Calculated properties

[DFT-r2SCAN] ordered Hf0.5Zr0.5Ag2 (P4/mmm): imaginary part of the interband dielectric function at 3 eV = 9.4, imaginary part of the interband dielectric function at 5 eV = 9.2
[DFT-r2SCAN] Y2Cu3Zn4 (Fmmm): imaginary part of the interband dielectric function at 0.5 eV = 93, imaginary part of the interband dielectric function at 0.75 eV = 55, imaginary part of the interband dielectric function at 1 eV = 55, imaginary part of the interband dielectric function at 1.25 eV = 36, imaginary part of the interband dielectric function at 1.5 eV = 35, imaginary part of the interband dielectric function at 2 eV = 22
[DFT-r2SCAN] SrPd4GaSn2 (R-3m): imaginary part of the interband dielectric function at 3 eV = 7.3, imaginary part of the interband dielectric function at 5 eV = 5.3
[DFT-r2SCAN] TbMgNi (Cmcm): imaginary part of the interband dielectric function at 3 eV = 10, imaginary part of the interband dielectric function at 5 eV = 4.5
[DFT-r2SCAN] Fe3Si (Fm-3m): imaginary part of the interband dielectric function at 3 eV = 13, imaginary part of the interband dielectric function at 5 eV = 5.5
[DFT-r2SCAN] Ba2ScTiS6 (R-3m): imaginary part of the interband dielectric function at 0.5 eV = 9.4, imaginary part of the interband dielectric function at 0.75 eV = 2.6, imaginary part of the interband dielectric function at 1 eV = 1.1, imaginary part of the interband dielectric function at 1.25 eV = 1.8, imaginary part of the interband dielectric function at 1.5 eV = 5.1, imaginary part of the interband dielectric function at 2 eV = 7.0
[DFT-r2SCAN] YPt2Si2 (I4/mmm): imaginary part of the interband dielectric function at 3 eV = 10, imaginary part of the interband dielectric function at 5 eV = 8.1
[DFT-r2SCAN] Zr3Ru4Sb (R-3m): imaginary part of the interband dielectric function at 3 eV = 26, imaginary part of the interband dielectric function at 5 eV = 16
[DFT-r2SCAN] ErMn2Si2 (I4/mmm): imaginary part of the interband dielectric function at 0.5 eV = 31, imaginary part of the interband dielectric function at 0.75 eV = 31, imaginary part of the interband dielectric function at 1 eV = 28, imaginary part of the interband dielectric function at 1.25 eV = 23, imaginary part of the interband dielectric function at 1.5 eV = 23, imaginary part of the interband dielectric function at 2 eV = 17
[DFT-r2SCAN] Zr2TiPd3 (Cmmm): imaginary part of the interband dielectric function at 0.5 eV = 83, imaginary part of the interband dielectric function at 0.75 eV = 62, imaginary part of the interband dielectric function at 1 eV = 46, imaginary part of the interband dielectric function at 1.25 eV = 31, imaginary part of the interband dielectric function at 1.5 eV = 23, imaginary part of the interband dielectric function at 2 eV = 14
[DFT-r2SCAN] YPd4CuZn2 (R-3m): imaginary part of the interband dielectric function at 3 eV = 10, imaginary part of the interband dielectric function at 5 eV = 4.9
[DFT-r2SCAN] YCd3 (Fm-3m): imaginary part of the interband dielectric function at 0.5 eV = 7.1, imaginary part of the interband dielectric function at 0.75 eV = 8.1, imaginary part of the interband dielectric function at 1 eV = 10, imaginary part of the interband dielectric function at 1.25 eV = 18, imaginary part of the interband dielectric function at 1.5 eV = 24, imaginary part of the interband dielectric function at 2 eV = 25
[DFT-r2SCAN] TiMoRh6 (P4/mmm): imaginary part of the interband dielectric function at 3 eV = 28, imaginary part of the interband dielectric function at 5 eV = 6.6
[DFT-r2SCAN] Sc2ZrAu6 (C2/m): imaginary part of the interband dielectric function at 0.5 eV = 88, imaginary part of the interband dielectric function at 0.75 eV = 47, imaginary part of the interband dielectric function at 1 eV = 28, imaginary part of the interband dielectric function at 1.25 eV = 18, imaginary part of the interband dielectric function at 1.5 eV = 18, imaginary part of the interband dielectric function at 2 eV = 17
[DFT-r2SCAN] Ca3Mg2Sn4 (C2/m): imaginary part of the interband dielectric function at 3 eV = 19, imaginary part of the interband dielectric function at 5 eV = 5.2